Simulation summary

When WMoRhCu (space group Pmmm) is calculated with r2SCAN meta-GGA, the unit cell volume is 56.52 Å³ and the number of atoms in the cell is 4.

We ran r2SCAN meta-GGA on copper titanium selenide (Cu3TiSe4) (space group P-43m) and found that its unit cell volume (8 atoms) is 178.4 Å³.

We ran DFT (PBE) on Al2CS (space group R3m) and found that its unit cell volume (hexagonal axes, 12 atoms) is 190.6 Å³ and its volume per atom is 15.89 Å³.

When ClBr (space group P2_1/c) is calculated with r2SCAN+D3(BJ), the volume of the unit cell is 246.3 Å³, the number of atoms in the cell is 8 and the volume per atom is 30.78 Å³.

We ran DFT (PBEsol) on In3Ga2N2Sb3 (space group C2) and found that its unit cell volume is 461.8 Å³, its number of formula units Z is 2 and its volume per atom is 23.09 Å³.

We ran r2SCAN+rVV10 on nickel sulfide (NiS2) (space group P-3m1) and found that its unit cell volume is 46.89 Å³ and its number of formula units Z is 1.

We ran DFT (PBE) on scandium bismuth aluminum oxide (Sc2BiAl3O9) (space group Cmmm) and found that its unit cell volume (30 atoms) is 306.0 Å³.

We ran rev-vdW-DF2 on tetragonal BiOBr and found that its volume of the unit cell is 127.6 Å³ and its number of atoms in the cell is 6.

We ran MACE-MPA-0 (machine-learned potential) on zinc tungsten nitride (Zn3WN4) (space group P2_1) and found that its unit cell volume is 207.1 Å³ and its number of formula units Z is 2.

We ran r2SCAN+D3(BJ)-ATM on barium titanium oxide (Ba3Ti2O7) (space group I4/mmm) and found that its unit cell volume is 339.5 Å³ and its number of formula units Z is 2.

When CdTl4Sb4S (space group R3m) is calculated with HSE12s, the unit-cell volume (hexagonal axes, Z = 3) is 1044 Å³ and the volume per atom is 34.79 Å³.

When Pb2SnSiO6 (space group R-3) is calculated with PBE+D3, the volume of the conventional unit cell (hexagonal axes) is 363.5 Å³, the number of formula units Z is 3 and the volume per atom is 12.12 Å³.

We ran r2SCAN+rVV10 on SnTiS2Se2 (space group P3m1) and found that its volume of the unit cell (Z = 1) is 136.9 Å³.

We ran PET-MAD-S 1.6 (machine-learned potential) on scandium bismuth sulfide (Sc5Bi4S) (space group Immm) and found that its unit cell volume (20 atoms) is 505.9 Å³.

We ran r2SCAN+rVV10 on ordered RbI1.75Cl0.25 (space group Amm2) and found that its unit cell volume (24 atoms) is 1105 Å³.

When SrLaNiCuGe2N2 (space group Pmm2) is calculated with DFT (PBEsol), the volume of the unit cell is 128.2 Å³, the number of atoms in the cell is 8 and the volume per atom is 16.03 Å³.

When Ca2Pb4Se3Br6 (space group P-3m1) is calculated with r2SCAN+rVV10, the unit-cell volume is 473.2 Å³ and the number of formula units Z is 1.

When Ge2PbCl7F (space group Cm) is calculated with r2SCAN+rVV10, the conventional cell volume (22 atoms) is 615.1 Å³.

We ran r2SCAN+rVV10 on CeNCl (space group R-3m) and found that its unit cell volume (hexagonal axes, Z = 6) is 368.1 Å³.

We ran r2SCAN+rVV10 on niobium iodide (NbI3) (space group C2/m) and found that its cell volume (16 atoms) is 582.9 Å³ and its volume per atom is 36.43 Å³.

When FeCoSi4 (space group R-3m) is calculated with SevenNet-l3i5 (machine-learned potential), the volume of the unit cell (hexagonal axes, Z = 3) is 232.1 Å³.

When In2Ga2AsSb3 (space group Pm) is calculated with DFT (PBEsol), the volume of the conventional unit cell (8 atoms) is 238.8 Å³ and the volume per atom is 29.85 Å³.

We ran PET-OMAD-S+D3(BJ) (machine-learned potential) on Li2HgSiS2Se2 (space group C2) and found that its cell volume (Z = 2) is 331.9 Å³.

When α-La2S3 is calculated with B3LYP, the conventional cell volume (20 atoms) is 524.8 Å³ and the volume per atom is 26.24 Å³.

We ran DFT (PBEsol) on vanadium aluminum carbide (V4AlC4) (space group I4/m) and found that its volume of the conventional unit cell (Z = 2) is 175.3 Å³.

We ran vdW-DF on Al2NI (space group P-6m2) and found that its unit cell volume is 182.2 Å³ and its number of formula units Z is 2.

We ran r2SCAN+rVV10 on tantalum molybdenum gallium carbide (Ta3MoGa2C3) (space group R3m) and found that its cell volume (hexagonal axes, 27 atoms) is 358.3 Å³ and its volume per atom is 13.27 Å³.

We ran HSE12 on Al3NiPt (space group P3m1) and found that its unit cell volume is 73.60 Å³, its number of formula units Z is 1 and its volume per atom is 14.72 Å³.

When K7LiCa8Bi8Cl48 (space group P1) is calculated with HSEsol, the unit cell volume is 2292 Å³ and the number of formula units Z is 1.

We ran DFT (PBEsol) on barium tantalum zirconium oxide (Ba2TaZrO6) (space group P4/mmm) and found that its volume of the conventional unit cell (10 atoms) is 140.9 Å³.

We ran r2SCAN meta-GGA on FeBe3 (space group Pm-3m) and found that its unit-cell volume is 34.12 Å³ and its number of formula units Z is 1.

When SrPt3Au2 (space group P6/mmm) is calculated with r2SCAN meta-GGA, the cell volume (6 atoms) is 117.6 Å³ and the volume per atom is 19.60 Å³.